- wurtzite cadmium(II) sulfide [#186]: PBEsol unit cell volume (4 atoms) 99.27 Å³
- Cu6ZnGe [#187]: PBEsol unit-cell volume 95.67 Å³, number of formula units Z 1
- HfNb2Sn [#11]: MACE-MPA-0 (machine-learned potential) volume of the unit cell 162.7 Å³, number of formula units Z 2
- Rb2CrTiCl6 [#15]: r²SCAN+U+rVV10 unit cell volume (40 atoms) 1049 Å³, volume per atom 26.22 Å³
- B2 WMo: PBE volume of the unit cell 31.91 Å³, number of atoms in the cell 2, volume per atom 15.96 Å³
- MnRhPdIn [#11]: r²SCAN volume of the conventional unit cell (16 atoms) 250.9 Å³, volume per atom 15.68 Å³
- Ba2LaAu [P4/mmm]: PBEsol cell volume V (4 atoms) 149.4 Å³
- Hf6N2Po [#20]: r²SCAN unit-cell volume (Z = 4) 650.5 Å³